Simulation summary

Pb<sub>2</sub>SeTe (space group P-1)
functional: r²SCAN
volume of the conventional unit cell: 256.6 Å³
number of formula units Z: 2

CrP<sub>2</sub>O<sub>7</sub> (space group P2<sub>1</sub>)
functional: r²SCAN+rVV10
conventional cell volume: 242.2 Å³
number of formula units Z: 2
volume per atom: 12.11 Å³

LiCaCuSnS4 (space group I-4)
functional: r²SCAN+rVV10
cell volume: 344.0 Å³
number of formula units Z: 2

Ca<sub>2</sub>RuZn<sub>3</sub> (space group R-3m)
functional: r²SCAN
conventional cell volume (hexagonal axes, 18 atoms): 334.3 Å³
volume per atom: 18.57 Å³

Co (space group Fm-3m)
functional: PBEsol
cell volume: 41.98 Å³
number of atoms in the cell: 4

AuB<sub>3</sub>Sb<sub>3</sub> (space group Pm)
functional: PBE
unit cell volume (Z = 1): 157.5 Å³

Hf<sub>2</sub>TaNbTi<sub>4</sub>O<sub>16</sub> (space group Imm2)
functional: MACE-MPA-0 (machine-learned potential)
conventional cell volume: 559.7 Å³
number of formula units Z: 2

WSSe (space group R3m)
functional: LDA
cell volume (hexagonal axes): 163.5 Å³
number of formula units Z: 3

PbSn<sub>5</sub>Te<sub>6</sub> (space group C2/m)
functional: HSE06
cell volume (Z = 2): 780.4 Å³

Y<sub>2</sub>Zn<sub>2</sub>Te (space group P-6m2)
functional: r²SCAN
conventional cell volume: 121.9 Å³
number of atoms in the cell: 5

W3MoSe8 (space group P-6m2)
functional: r²SCAN+rVV10
volume of the unit cell (12 atoms): 248.0 Å³

Na<sub>9</sub>Li<sub>19</sub>Si<sub>7</sub>O<sub>28</sub> (space group P1)
functional: r²SCAN
volume of the conventional unit cell (63 atoms): 655.2 Å³

Re2FeB (space group P63/mmc)
functional: r²SCAN
unit cell volume (8 atoms): 97.12 Å³

C15 LuFe<sub>2</sub> (space group Fd-3m)
functional: MACE-MPA-0 (a learned potential that was trained on PBE), at its own relaxed structure and not DFT's
unit-cell volume: 370.1 Å³
number of formula units Z: 8

AgScGeS<sub>4</sub> (space group I-4)
functional: LDA
remark: doubtful: it relaxed to a cell whose proportions differ from the given one's by over 8%
unit cell volume (14 atoms): 315.7 Å³
volume per atom: 22.55 Å³

VMo<sub>4</sub>Si<sub>3</sub> (space group I4/mcm)
functional: r²SCAN
cell volume: 444.3 Å³
number of formula units Z: 4

Ga<sub>3</sub>Al<sub>2</sub>Bi<sub>5</sub> (space group I-4m2)
functional: PET-OMAD-S (machine-learned potential)
conventional cell volume: 636.9 Å³
number of atoms in the cell: 20
volume per atom: 31.84 Å³

Fe<sub>2</sub>Pt<sub>2</sub>PdNi<sub>2</sub> (space group C2/m)
functional: r²SCAN
unit cell volume (14 atoms): 184.2 Å³
volume per atom: 13.16 Å³

CdGeI4 (space group C2/m)
functional: r²SCAN+rVV10
conventional cell volume: 428.6 Å³
number of formula units Z: 2

WFe<sub>7</sub>C (space group I-4m2)
functional: r²SCAN
unit-cell volume (18 atoms): 206.1 Å³

InAlN<sub>2</sub> (space group P-6m2)
functional: r²SCAN
cell volume: 50.45 Å³
number of formula units Z: 1

Hg3Au2S4 (space group I222)
functional: r²SCAN+rVV10
volume of the unit cell: 441.5 Å³
number of atoms in the cell: 18
volume per atom: 24.53 Å³

Cr3GaC (space group Pm-3m)
functional: r²SCAN
volume of the unit cell: 61.75 Å³
number of formula units Z: 1

TaNbSb2 (space group Imm2)
functional: PBE
unit cell volume (8 atoms): 173.8 Å³

YHfPt<sub>2</sub> (space group P4/mmm)
functional: r²SCAN
unit cell volume: 79.19 Å³
number of atoms in the cell: 4

Y<sub>2</sub>Cu<sub>2</sub>Te<sub>3</sub>S (space group Cm)
functional: r²SCAN
volume of the unit cell: 412.4 Å³
number of atoms in the cell: 16
volume per atom: 25.77 Å³

Ni12Sn3Ge (space group P4/mmm)
functional: r²SCAN
unit cell volume: 194.7 Å³
number of formula units Z: 1

CsRbNiF5 (space group Imm2)
functional: PBEsol
volume of the unit cell: 317.8 Å³
number of atoms in the cell: 16

Tl<sub>2</sub>SrPbO<sub>6</sub> (space group R3)
functional: r²SCAN
conventional cell volume (hexagonal axes, 30 atoms): 454.2 Å³
volume per atom: 15.14 Å³

ZrAl3-type Pd3Tl (space group I4/mmm)
functional: r²SCAN
volume of the unit cell: 264.3 Å³
number of atoms in the cell: 16
volume per atom: 16.52 Å³

GaSi<sub>2</sub>GeC<sub>3</sub>N (space group Pm)
functional: r²SCAN
volume of the unit cell: 87.27 Å³
number of formula units Z: 1

YB<sub>6</sub> (space group Pm-3m)
functional: r²SCAN
unit cell volume (Z = 1): 68.39 Å³